First-principles data

Within r²SCAN+U, scaled to measurement, orthorhombic ordered Mg₀.₄Cd₀.₆Se (Cmc2₁, #36) (ion: Mn2+) is found to have an Eem(Mn²⁺) from r²SCAN+U of 2.283 eV.